Compound & Space group & Case & Theory & Remark & Result & lab value \\
\hline
K2InTiBr6 & P-1 & - & HSE06 & - & maximum magnitude of the atomic-sphere moment μ(Ti) 0.87 Bohr magnetons & - \\
Bi$_5$K$_3$TeTi$_3$ & P-6m2 & - & r²SCAN+rVV10 & - & formation energy -0.52 eV/atom & - \\
NiAu6Zn & P4/mmm & - & r²SCAN & - & G-modulus 26.9 GPa; E-modulus 76.2 GPa; Poisson ratio 0.42; mass density 16.7 g/cm3; bulk modulus B 155 GPa; elastic anisotropy (universal index) 0.64 & - \\
PbPr2Se4 & I-42d & - & r²SCAN+rVV10 & - & formation energy -1.76 eV/atom & - \\
C12H14Cu3N16O6 & P-1 & - & r²SCAN+rVV10 shifted to the HSE06 gap & - & n$_∞$ 1.82; high-frequency relative permittivity 3.33; real refractive index (589 nm) 1.89; Δn (long-wavelength limit) 0.520; Δn(589 nm) 0.589; lowest photon energy with direct absorption coefficient α$_{dir}$ ≥ 1 μm⁻¹ 3.10 eV & - \\
Rb2Sc2TiS6 & C2/m & - & r²SCAN+rVV10 & - & m$_h$* along b 0.41 m0; effective mass of holes in the a direction 0.43 m0; hole effective mass m$_h$* normal to the (001) plane 26 m0 & - \\
HfO$_4$Zr & Pc & Mg substitutional on Hf paired with a F substitutional on O, an ordered alloy & r²SCAN & - & E$_b$ for F$_\text{O}$ (q = +1) + Mg$_\text{Hf}$ (q = -2) → (F$_\text{O}$–Mg$_\text{Hf}$) (q = -1) (> 0 is attractive) 0.84 eV & - \\
C$_{14}$H$_{14}$N$_4$O$_6$ & P-1 & at 1.5 GPa & rVV10 & doubtful & m$_e$* 3.47 m0 & - \\
BZr$_2$ & R-3m & - & r²SCAN & - & mass density 6.28 g/cm3; formation energy with respect to competing phases 32 meV/atom; E$_{coh}$ per atom 6.36 eV/atom; Fermi-level density of states 0.53 per eV per atom & - \\
C$_3$H$_6$N$_6$O$_5$ & P2$_1$/c & at 1.5 GPa & r²SCAN+D3(BJ) & without LO-TO splitting & top zone-centre optical mode 3612 cm⁻¹ & - \\
TbNi2Sb2 & P4/nmm & - & r²SCAN & - & cell volume per atom 19.2 A^3/atom & - \\
MgSi$_2$SrZn$_2$(11-20) surface & P-3m1 & 8.4 Å film & PBEsol & doubtful & work function φ 3.39 eV & - \\
Nb5AlAs2 & I4/mcm & - & r²SCAN & - & mean atoms-in-molecules (AIM) basin volume for Nb 16.0 Å3; mean atoms-in-molecules (AIM) basin volume for Al 13.7 Å3; mean atoms-in-molecules (AIM) basin volume for As 19.7 Å3 & - \\
AgAsSr & P6$_3$/mmc & mobile holes (h⁺) & HSE06 with spin–orbit coupling & - & maximum power factor per unit relaxation time (PF/τ) at 300 K 3.7 ×10¹⁰ W/(m K² s); maximum power factor per unit relaxation time (PF/τ) at 600 K 12 ×10¹⁰ W/(m K² s); maximum power factor per unit relaxation time (PF/τ) at 900 K 23 ×10¹⁰ W/(m K² s) & - \\
CaLa$_6$Te$_8$ & Fm-3m & - & r²SCAN+rVV10 & - & cell volume per atom 35.6 A^3/atom & - \\
BaIn$_4$ & I4/mmm & - & r²SCAN & - & absorptive part of the interband relative permittivity at 0.5 eV 47; absorptive part of the interband relative permittivity at 0.75 eV 28; absorptive part of the interband relative permittivity at 1 eV 25; absorptive part of the interband relative permittivity at 1.25 eV 28; absorptive part of the interband relative permittivity at 1.5 eV 28; absorptive part of the interband relative permittivity at 2 eV 26 & - \\
NiO$_2$Rb$_2$ & I4/mmm & - & r²SCAN+U & - & number of 4p electrons per rubidium atom in filled states 6.0; rubidium 4p band centre (filled states only, valence band top at zero) -9.59 eV; number of 3d electrons per nickel atom in filled states 8.2; nickel 3d band centre (filled states only, valence band top at zero) -2.44 eV; number of 2p electrons per oxygen atom in filled states 5.2; oxygen 2p band centre (filled states only, valence band top at zero) -1.36 eV & - \\
beta-FeNaO$_2$ & - & at 600 K & r²SCAN+U & - & median mean free path of heat-carrying phonons 18 nm; median group velocity v$_g$ of the heat carriers 2.8 km s⁻¹; median τ$_{ph}$ (heat carriers) 5.3 ps & - \\
C & Fd-3m & Al on C's site next to interstitial C & HSE06 & Al_C–C_i(+3) has rearranged away from the named sites; Al_C–C_i(+3) may not be converged & E$_b$ for E$_F$ at the VBM (> 0 is attractive) 4.91 eV & - \\
Cu$_3$Fe$_2$Pt$_4$ & C2/m & - & r²SCAN & - & DOS at E$_F$ 0.40 per eV per atom & - \\
NiAs-type BeTe & P63/mmc & at 20 GPa & r²SCAN & - & unit cell dimension a 3.601 Å; unit-cell parameter c 5.692 Å; mass density 7.100 g/cm3; mean nearest-neighbour (NN) spacing 2.519 Å; minimum distance from Te to its nearest neighbors 2.519 Å; d$_{max}$ from Te to its first coordination shell 2.519 Å & BeTe (zincblende, F-43m) at ambient pressure: density 5.09 g/cm³ (calculated density) \\
As$_4$BeSi$_2$Zn & I-4 & - & PET-MAD-S 1.6 (machine-learned potential) & - & modulus of rigidity (Hill average) 51.55 GPa; Young's modulus (Voigt–Reuss–Hill average) 125.4 GPa; elastic stiffness c11 120.5 GPa; elastic stiffness c12 49.83 GPa; elastic stiffness c13 50.04 GPa; elastic stiffness c33 121.5 GPa & - \\
stannite Cu$_2$HgS$_4$Sn & - & - & r²SCAN & - & V$_{zz}$(S) 9.24 ×10²¹ V/m²; η of the EFG at S 0.64; magnitude of the S quadrupole coupling constant 15.5 MHz; highest pure quadrupole resonance frequency of sulfur 8.28 MHz & - \\
FeLa$_2$PtSi$_4$ & Amm2 & - & r²SCAN & - & magnitude of the Fe spin magnetic moment with spin-orbit coupling 2.32 Bohr magnetons & - \\
KNb0.75Sb0.25O3/PbHfO3 on BaTiO3(001) & - & - & a dielectric-dependent hybrid with spin–orbit coupling & - & barrier height for holes going from the first layer to the second layer -0.947 eV; computed energy gap of the first layer 3.181 eV; computed energy gap of the second layer 3.055 eV & - \\
AuCNi$_3$ & Pm-3m & - & r²SCAN & - & cell volume per atom 11.1 A^3/atom & - \\
CoSSb & P2$_1$3 & - & r²SCAN & - & 11 component of the elastic stiffness tensor in Voigt notation 269 GPa; 12 component of the elastic stiffness tensor in Voigt notation 44.0 GPa; 44 component of the elastic stiffness tensor in Voigt notation 81.8 GPa & - \\
BaHoAgSe3 & Cmcm & - & r²SCAN+rVV10 & 4f levels left out & E_above_hull 0.0 meV/atom; mass density 6.78 g/cm3 & - \\
a-(In$_2$O$_3$)$_{0.266}$(SnO$_2$)$_{0.342}$(GeO$_2$)$_{0.228}$(ZrO$_2$)$_{0.165}$ & - & - & r²SCAN+rVV10 & a learned potential made the glass & Cahill-Pohl lower limit to the thermal conductivity at 300 K 0.91 W/(m K); high-temperature k$_{min}$ from the Cahill model 1.0 W/(m K); longitudinal sound velocity v$_l$ 5.01 km s⁻¹; transverse acoustic velocity 2.55 km s⁻¹ & - \\
BCo$_4$Pr & P6/mmm & - & PBEsol & - & majority-spin plasma energy 2.7 eV; Fermi-level DOS of majority-spin electrons 0.18 per eV per atom; electron-phonon coupling strength in the majority-spin channel 0.23; λ$_{tr}$ (majority spin) 0.26; ħω_p (minority spin) 1.4 eV; minority-spin electronic density of states N_↓(E$_F$) 1.17 per eV per atom & - \\
MgCu2 & Fd-3m & - & RPBE & +0.56 eV and +0.71 eV on other faces & RPBE-calculated ΔE$_{ads}$(H) − ΔE$_{ads}$(OH) 0.94 eV & - \\
CrO$_{24}$P$_6$Sb$_2$Ti$_3$ & P1 & - & r²SCAN+U & - & E_above_hull 89 meV/atom; mass density 3.57 g/cm3; energy of formation including the spin-orbit interaction -2.487 eV/atom & - \\